MnAl2Si [No. 194] | r²SCAN | chroma √(a*² + b*²) 5 | L* 68 | a* (CIE 1976 L*a*b*) 2 | CIELAB b* -4 | lowest plasma energy Ep over electric-field directions 1.90 eV | intermediate-to-maximum principal plasma frequency ratio 0.74